In2MgO6V [P1, no. 1] (temperature: 300 K) was studied in r2SCAN+U, where its median mean free path of heat-carrying phonons equals 74 nm, its median group speed of heat-conducting phonon modes equals 3.4 km s⁻¹ and its median phonon lifetime (heat-carrying modes) equals 18 ps. Sm2MoO6 [C2/c] (at 600 K) was studied in r2SCAN, where its median mean free path of heat-carrying phonons equals 10 nm, its median group speed of heat-conducting phonon modes equals 2.6 km s⁻¹ and its median phonon lifetime (heat-carrying modes) equals 3.9 ps. Within r2SCAN+U, Ba3Fe2O9Ti [P63mc, no. 186] (temperature: 300 K) is found to have a median mean free path of heat-carrying phonons of 28 nm, a median group speed of heat-conducting phonon modes of 3.0 km s⁻¹ and a median phonon lifetime (heat-carrying modes) of 6.6 ps. AlAuSe2 [P42/m, no. 84] (temperature: 300 K) was studied in r2SCAN+rVV10, where its median mean free path of heat-carrying phonons equals 14 nm, its median group speed of heat-conducting phonon modes equals 1.5 km s⁻¹ and its median phonon lifetime (heat-carrying modes) equals 14 ps. BeCdS2 [P-4m2, no. 115] (temperature: 300 K) was studied in r2SCAN, where its median mean free path of heat-carrying phonons equals 74 nm, its median group speed of heat-conducting phonon modes equals 2.7 km s⁻¹ and its median phonon lifetime (heat-carrying modes) equals 29 ps. B2BaBe2F2O6Zn [P-3, no. 147] (temperature: 300 K) was studied in r2SCAN, where its median mean free path of heat-carrying phonons equals 13 nm, its median group speed of heat-conducting phonon modes equals 2.9 km s⁻¹ and its median phonon lifetime (heat-carrying modes) equals 5.2 ps. HfOS [P213] (at 600 K) was studied in r2SCAN, where its median mean free path of heat-carrying phonons equals 24 nm, its median group speed of heat-conducting phonon modes equals 2.4 km s⁻¹ and its median phonon lifetime (heat-carrying modes) equals 8.4 ps. Within r2SCAN, MgMnS4V [Imm2, no. 44] (temperature: 600 K) is found to have a median mean free path of heat-carrying phonons of 25 nm, a median group speed of heat-conducting phonon modes of 3.2 km s⁻¹ and a median phonon lifetime (heat-carrying modes) of 6.6 ps. Within r2SCAN, CaN6 [Fddd, no. 70] (temperature: 300 K) is found to have a median mean free path of heat-carrying phonons of 6.0 nm and a median group speed of heat-conducting phonon modes of 2.9 km s⁻¹. Ba2Mg2CuP3 [P63/mmc] (at 300 K) was studied in r2SCAN, where its median mean free path of heat-carrying phonons equals 11 nm, its median group speed of heat-conducting phonon modes equals 2.5 km s⁻¹ and its median phonon lifetime (heat-carrying modes) equals 7.7 ps. Nd2O7Tc2 [Fd-3m, no. 227] (temperature: 300 K) was studied in r2SCAN, where its median mean free path of heat-carrying phonons equals 66 nm, its median group speed of heat-conducting phonon modes equals 3.3 km s⁻¹ and its median phonon lifetime (heat-carrying modes) equals 13 ps. I2OTa [C2/m, no. 12] (temperature: 600 K) was studied in r2SCAN+rVV10, where its median mean free path of heat-carrying phonons equals 16 nm, its median group speed of heat-conducting phonon modes equals 2.8 km s⁻¹ and its median phonon lifetime (heat-carrying modes) equals 6.7 ps. Within r2SCAN, ilmenite-type LiNbO3 [R-3, no. 148] (temperature: 300 K) is found to have a median mean free path of heat-carrying phonons of 8.9 nm, a median group speed of heat-conducting phonon modes of 3.5 km s⁻¹ and a median phonon lifetime (heat-carrying modes) of 2.5 ps. Within r2SCAN, CuP2 [P21/c, no. 14] (temperature: 600 K) is found to have a median mean free path of heat-carrying phonons of 22 nm, a median group speed of heat-conducting phonon modes of 3.4 km s⁻¹ and a median phonon lifetime (heat-carrying modes) of 6.5 ps. Within r2SCAN, D022 Pd3Ta [I4/mmm, no. 139] (temperature: 300 K) is found to have a median mean free path of heat-carrying phonons of 15 nm, a median group speed of heat-conducting phonon modes of 2.0 km s⁻¹ and a median phonon lifetime (heat-carrying modes) of 8.1 ps. Within r2SCAN+rVV10, MnS6Ta2 [C2/m, no. 12] (temperature: 300 K) is found to have a median mean free path of heat-carrying phonons of 100 nm, a median group speed of heat-conducting phonon modes of 2.8 km s⁻¹ and a median phonon lifetime (heat-carrying modes) of 33 ps. Within r2SCAN+rVV10, Ba2Ca2OSb2 [I4/mmm, no. 139] (temperature: 600 K) is found to have a median mean free path of heat-carrying phonons of 17 nm, a median group speed of heat-conducting phonon modes of 2.2 km s⁻¹ and a median phonon lifetime (heat-carrying modes) of 6.9 ps. Within r2SCAN, F10FrY3 [Fm-3m, no. 225] (temperature: 300 K) is found to have a median mean free path of heat-carrying phonons of 26 nm, a median group speed of heat-conducting phonon modes of 2.1 km s⁻¹ and a median phonon lifetime (heat-carrying modes) of 14 ps. FeP4Si4 [P1, no. 1] (temperature: 600 K) was studied in r2SCAN, where its median mean free path of heat-carrying phonons equals 64 nm, its median group speed of heat-conducting phonon modes equals 4.6 km s⁻¹ and its median phonon lifetime (heat-carrying modes) equals 13 ps. IrAl3 [P63/mmc] (at 600 K) was studied in r2SCAN, where its median mean free path of heat-carrying phonons equals 5.7 nm, its median group speed of heat-conducting phonon modes equals 2.7 km s⁻¹ and its median phonon lifetime (heat-carrying modes) equals 2.2 ps. Within r2SCAN, As2CaGa2 [P63/mmc, no. 194] (temperature: 300 K) is found to have a median mean free path of heat-carrying phonons of 35 nm, a median group speed of heat-conducting phonon modes of 2.3 km s⁻¹ and a median phonon lifetime (heat-carrying modes) of 14 ps. HoPO4 [I41/amd] (at 600 K) was studied in r2SCAN, where its median mean free path of heat-carrying phonons equals 34 nm, its median group speed of heat-conducting phonon modes equals 3.5 km s⁻¹ and its median phonon lifetime (heat-carrying modes) equals 10 ps. Within r2SCAN, O4TiZn2 [Fd-3m, no. 227] (temperature: 300 K) is found to have a median mean free path of heat-carrying phonons of 72 nm, a median group speed of heat-conducting phonon modes of 3.7 km s⁻¹ and a median phonon lifetime (heat-carrying modes) of 15 ps. Within r2SCAN+U, SrCu3Mn4O12 [Im-3] (at 300 K) is found to have a median mean free path of heat-carrying phonons of 84 nm, a median group speed of heat-conducting phonon modes of 4.2 km s⁻¹ and a median phonon lifetime (heat-carrying modes) of 18 ps.